{"formula": "trigonal AlN2Sc", "sg": "No. 156", "xc": "PBE", "volume of the unit cell [Å³]": 100.5, "number of formula units Z": 2}
{"formula": "CdAl2SnSb4", "sg": "Cm", "xc": "PBEsol", "volume of the conventional unit cell [Å³]": 506.8, "number of atoms in the cell": 16, "volume per atom [Å³]": 31.68}
{"formula": "chalcopyrite BCuS2", "xc": "PET-MAD-S 1.6+D3(BJ) (machine-learned potential)", "cell volume (16 atoms) [Å³]": 222.3}
{"formula": "monoclinic Ga2Te3", "sg": "No. 9", "xc": "r2SCAN+rVV10", "volume of the conventional unit cell (Z = 4) [Å³]": 623.4}
{"formula": "rhombohedral Ir3Pu2Zn", "sg": "No. 166", "xc": "r2SCAN", "cell volume V (hexagonal axes) [Å³]": 320.0, "number of formula units Z": 3}
{"formula": "tetragonal CdS4Zn3", "sg": "No. 115", "xc": "HSE06", "unit cell volume [Å³]": 169.9, "number of formula units Z": 1}
{"formula": "monoclinic Al2GeO5", "sg": "No. 15", "xc": "r2SCAN", "cell volume V (32 atoms) [Å³]": 288.3}
{"formula": "BaInO3", "sg": "Pm-3m", "xc": "LDA", "volume of the conventional unit cell [Å³]": 71.82, "number of atoms in the cell": 5}
{"formula": "cubic Cd2O7Ta2", "sg": "No. 227", "xc": "HSE06", "conventional cell volume (Z = 8) [Å³]": 1123}
{"formula": "monoclinic Ir5Mn", "sg": "No. 12", "xc": "r2SCAN", "unit-cell volume [Å³]": 168.5, "number of atoms in the cell": 12}
{"formula": "tetragonal InPtRhZr", "sg": "No. 119", "xc": "PET-OMat-S (machine-learned potential)", "unit cell volume [Å³]": 141.2, "number of atoms in the cell": 8, "volume per atom [Å³]": 17.65}
{"formula": "orthorhombic CoFe7", "sg": "No. 65", "xc": "EAM (force field)", "unit cell volume (16 atoms) [Å³]": 186.5}
{"formula": "hexagonal GaMnPt", "xc": "r2SCAN", "cell volume (Z = 2) [Å³]": 90.48, "volume per atom [Å³]": 15.08}
{"formula": "orthorhombic Bi2Ga2In5", "sg": "No. 64", "xc": "r2SCAN+rVV10", "unit cell volume (36 atoms) [Å³]": 935.6, "volume per atom [Å³]": 25.99}
{"formula": "trigonal Cu2Pd", "sg": "No. 164", "xc": "r2SCAN", "cell volume [Å³]": 38.37, "number of atoms in the cell": 3}
{"formula": "rhombohedral Pd", "sg": "No. 166", "xc": "PET-OMAD-S (machine-learned potential)", "unit cell volume (hexagonal axes, 9 atoms) [Å³]": 131.2}
{"formula": "tetragonal LaNO4", "sg": "No. 141", "xc": "PBE", "unit cell volume (24 atoms) [Å³]": 303.5}
{"formula": "rhombohedral B6Er2Mn3Ru4", "sg": "No. 166", "xc": "r2SCAN", "unit cell volume (hexagonal axes, Z = 3) [Å³]": 552.1}
{"formula": "monoclinic AsMgNi5P", "sg": "No. 15", "xc": "r2SCAN", "volume of the unit cell [Å³]": 404.2, "number of atoms in the cell": 32, "volume per atom [Å³]": 12.63}
{"formula": "cubic GeMn3", "sg": "No. 223", "xc": "r2SCAN", "volume of the conventional unit cell [Å³]": 112.1, "number of formula units Z": 2, "volume per atom [Å³]": 14.01}
{"formula": "TiAl3-type Pd3In", "sg": "I4/mmm", "xc": "HSE06", "unit cell volume [Å³]": 128.2, "number of formula units Z": 2}
{"formula": "Li5TlB4", "sg": "Pmm2", "xc": "r2SCAN", "unit cell volume (Z = 1) [Å³]": 131.3}
{"formula": "cubic Ho3LaN4", "sg": "No. 221", "xc": "SevenNet-l3i5 (machine-learned potential)", "unit cell volume (8 atoms) [Å³]": 125.0, "volume per atom [Å³]": 15.62}
{"formula": "trigonal As2Ga3Sb", "sg": "No. 164", "xc": "PET-OMat-S (machine-learned potential)", "unit-cell volume (Z = 1) [Å³]": 127.5}
{"formula": "monoclinic PdS3Sn", "sg": "No. 12", "xc": "r2SCAN+rVV10", "unit cell volume (20 atoms) [Å³]": 466.6}
{"formula": "cubic NSnTb3", "sg": "No. 221", "xc": "r2SCAN", "volume of the conventional unit cell (5 atoms) [Å³]": 111.0}
{"formula": "hexagonal CaMoN2", "sg": "No. 194", "xc": "r2SCAN", "cell volume (8 atoms) [Å³]": 89.76}
{"formula": "B2 RuZr", "xc": "PBE", "volume of the unit cell [Å³]": 34.98, "number of atoms in the cell": 2}
{"formula": "CoInTeO5", "sg": "P21/c", "xc": "r2SCAN+U+rVV10", "cell volume (64 atoms) [Å³]": 857.6}
{"formula": "cubic BF7S", "sg": "No. 195", "xc": "HSE06+D3", "volume of the conventional unit cell (36 atoms) [Å³]": 577.4}
{"formula": "B2 YZn", "sg": "No. 221", "xc": "SevenNet-0 (machine-learned potential)", "unit cell volume (2 atoms) [Å³]": 45.94}
{"formula": "monoclinic Eu3Ge6Si2Sr", "sg": "No. 5", "xc": "PBE+U", "cell volume V [Å³]": 604.6, "number of formula units Z": 2}